Simulation summary

tetragonal V2NbTiN4 [P4/mmm], on the lattice of ZrNbV2N4 / HLE17 / magnetization M: 0.61 Bohr magnetons per atom